Simulation summary

Within r2SCAN meta-GGA, Sr2Y2Ge2O in I4/mmm is found to have an ε″ (interband, 3 eV) of 8.6 and an ε″ (interband, 5 eV) of 5.3.
An Al dopant on a Ge site (AlGe) in Ca2Ge3O8 in C2/m (4h position, fractional coordinates 0, 0.26, 0.5) was studied in r2SCAN with HSE06 band edges (remark: further charges may be stable), where its acceptor ionization energy (0/-1) equals 1.62 eV and its (0/-1) CTL below the CBM equals 3.44 eV.
NaYbSe2 in R-3m was studied in r2SCAN+rVV10, where its shear modulus μ equals 25 GPa and its Young's modulus equals 63 GPa.
C9H11Cl3N2O3 in P-1 was studied in r2SCAN+rVV10, where its average QTAIM atomic volume of C equals 7.7 Å3, its average QTAIM atomic volume of H equals 5.7 Å3, its average QTAIM atomic volume of O equals 15.5 Å3, its average QTAIM atomic volume of N equals 17.2 Å3 and its average QTAIM atomic volume of Cl equals 29.1 Å3.
Within r2SCAN+rVV10 with HSE06 band edges, an Ag vacancy (VAg) in ordered AgInTe1.5S0.5 in C2 (optimal growth conditions for forming the defect) is found to have an energy of formation for net charge 0 with the electron chemical potential at the VBM of 0.77 eV and an energy of formation for net charge -1 with the electron chemical potential at the VBM of 0.81 eV.
Within HSE06 hybrid DFT, LaIrNbO6 in P-31c is found to have a maximum atom-resolved spin moment of 0.731 μ_B.
Within r2SCAN meta-GGA, YSc5Pd6 in Cmmm is found to have an ε″ (interband, 0.5 eV) of 12, an ε″ (interband, 0.75 eV) of 6.9, an ε″ (interband, 1 eV) of 14, an ε″ (interband, 1.25 eV) of 15, an ε″ (interband, 1.5 eV) of 8.2 and an ε″ (interband, 2 eV) of 5.3.
Y2CuGe3 in Fmmm was studied in r2SCAN meta-GGA, where its shortest Cu–Ge bond length equals 2.28 Å and its shortest Y–Ge bond length equals 3.10 Å.
ordered Zn0.5Cd0.5S0.5Se0.25Te0.25 in C2 (1/1 SL) was studied in r2SCAN meta-GGA, where its volume per atom equals 25 Å3/atom.
Within r2SCAN meta-GGA, CrMnNi2 in I4/mmm is found to have a Vzz at the Cr nucleus of 0.06 ×10²¹ V/m², an asymmetry parameter of the electric field gradient at Cr of 0.00, an absolute value of eQV_zz/h at the chromium nucleus of 0.206 MHz, a highest nuclear quadrupole resonance frequency of chromium of 0.103 MHz, a Vzz at the Mn nucleus of -1.05 ×10²¹ V/m² and an asymmetry parameter of the electric field gradient at Mn of 0.00.
Within r2SCAN meta-GGA, MnPdAuIn in F-43m is found to have a shear modulus μ of 25.5 GPa, a Young's modulus of 71.8 GPa, a Poisson coefficient of 0.41, a volumetric mass density of 11.5 g/cm3, a K of 127 GPa and a universal anisotropy index A^U of 12.
sodium indate in R-3m (calculated at 300 K) was studied in r2SCAN meta-GGA, where its lattice thermal conductivity (kL) equals 11 W m⁻¹ K⁻¹, its κL (isotopically pure) equals 11 W m⁻¹ K⁻¹, its κL at 100 nm grain size equals 7.8 W m⁻¹ K⁻¹, its thermal diffusivity of the lattice equals 4.0 mm²/s, its isochoric heat capacity Cv equals 2.79 MJ/(m³ K) and its specific-heat-weighted anharmonic phonon linewidth in percent of frequency equals 2.4.
MgAg4Ga3 in C2/m was studied in r2SCAN meta-GGA, where its volume per atom equals 17 Å3/atom.
TiMoCN in P4/mmm (using the TiZrCN cell parameters) was studied in DFT-LDA, where its DOS within ~0.2 eV of EF equals 0.583 states/eV per atom and its average Fermi velocity equals 5.528 10⁵ m/s.
Within r2SCAN meta-GGA, the (201) face of ScHf5N4 in C2/m is found to have a work function φ of 4.0 eV.
α′-Ag3In (applied [110]–[001] shear of +5.4%) was studied in HSE06 hybrid DFT, where its DOS within ~0.2 eV of EF equals 0.245 states/eV per atom, its average Fermi velocity equals 14.05 10⁵ m/s and its shear stress σs equals 2.603 GPa.
ZrAuSn2 in P4/mmm was studied in r2SCAN meta-GGA, where its ħω_p (intraband, unscreened) equals 5.74 eV, its lowest bare plasma energy over all polarisations equals 5.65 eV, its lowest plasmon excitation energy equals 14.67 eV, its LSPR quality factor −ε′/ε″ (λ = 633 nm) equals 0.12, its solar absorptance of an opaque sample equals 34 % and its T_lum (film thickness 10 nm) equals 18 %.
K2LiGeBr5 in Cmc21 was studied in r2SCAN+rVV10, where its energy above hull (E_hull) equals 20 meV atom⁻¹, its cohesive energy equals 3.12 eV atom⁻¹ and its volumetric mass density equals 3.50 g/cm3.
Within r2SCAN+rVV10, a neutral N interstitial in Y4ZnN3 in P63/mmc (48-atom cell) is found to have a DOS within ~0.4 eV of EF of 0.346 states/eV per atom.
Within r2SCAN+rVV10 with HSE06 band edges, an Al-on-Sn antisite (AlSn) in Al4SnSe7 in Pc is found to have a full width at half maximum of the emission band at room temperature for hole capture at charge -1 of 0.56 eV.
Pb2(BO3)F in P63/m (calculated at 300 K) was studied in r2SCAN meta-GGA, where its lattice thermal conductivity (kL) equals 0.82 W m⁻¹ K⁻¹, its κL (isotopically pure) equals 0.82 W m⁻¹ K⁻¹, its κL at 100 nm grain size equals 0.73 W m⁻¹ K⁻¹, its thermal diffusivity of the lattice equals 0.42 mm²/s and its isochoric heat capacity Cv equals 1.96 MJ/(m³ K).
CeAg2ZnF8 in P-1 was studied in r2SCAN meta-GGA, where its volume per atom equals 14 Å3/atom.
Nb2TiSnS8 in P-1 (+1.5% uniaxial deformation along [001]) was studied in r2SCAN+D3(BJ), where its DOS within ~0.4 eV of EF equals 0.418 states/eV per atom, its strain energy equals 1.755 meV atom⁻¹ and its σ_uniaxial (tensile > 0) equals 1.815 GPa.
Au2In3Al in P-4m2 was studied in r2SCAN meta-GGA, where its shear modulus μ equals 26.9 GPa, its Young's modulus equals 72.7 GPa, its Poisson coefficient equals 0.35, its volumetric mass density equals 9.55 g/cm3, its K equals 80.6 GPa and its universal anisotropy index A^U equals 0.20.
Within r2SCAN+rVV10, amorphous Hf55Si34Al11 oxynitride with 50% N (remark: a learned potential made the glass) is found to have a high-frequency dielectric constant of 4.74 and a static dielectric constant (electronic + ionic) of 15.7.
Y3ZrIr8 in R3m was studied in r2SCAN meta-GGA, where its N(EF) including spin-orbit coupling equals 0.51 per eV per atom and its cohesive energy Ec including the spin-orbit interaction equals 6.59 eV atom⁻¹.
Within r2SCAN meta-GGA, Sr6HfO8 in Fm-3m is found to have a B0 of 94 GPa.
Ag2GaBO4 in P-1 was studied in r2SCAN meta-GGA, where its volumetric mass density equals 6.06 g/cm3, its energy relative to the most stable decomposition products equals 76 meV atom⁻¹ and its cohesive energy equals 4.74 eV atom⁻¹.
SrScS2F in P4/mmm was studied in r2SCAN meta-GGA, where its average QTAIM atomic volume of Sr equals 19.8 Å3, its average QTAIM atomic volume of Sc equals 9.1 Å3, its average QTAIM atomic volume of S equals 30.2 Å3 and its average QTAIM atomic volume of F equals 14.1 Å3.
K5Co7O12 in P1 was studied in r2SCAN+U, where its formation energy from the elements equals -1.3 eV atom⁻¹.
Zn2Sn2Sb3P in C2 was studied in Boltzmann equation in r2SCAN+rVV10, where its wave-like tunneling fraction of the lattice thermal conductivity at room temperature from the Boltzmann transport equation with r2SCAN equals 1.00 %, its κL anisotropy (max/min) at room temperature from the r²SCAN phonon BTE equals 1.08, its 300 K lattice thermal conductivity (LTC) in the lowest-κ direction from r2SCAN Boltzmann transport calculations equals 10.17 W m⁻¹ K⁻¹, its mean fractional phonon linewidth at room temperature from r²SCAN Boltzmann transport calculations equals 0.80 % and its κl,avg (300 K, phonon BTE, r2SCAN) equals 10.54 W m⁻¹ K⁻¹.
Within r2SCAN+rVV10, RaMg2Bi2 in P-3m1 is found to have an effective mass of conduction electrons within the a–b plane of 0.078 m₀ and an electron effective mass along c of 0.065 m₀.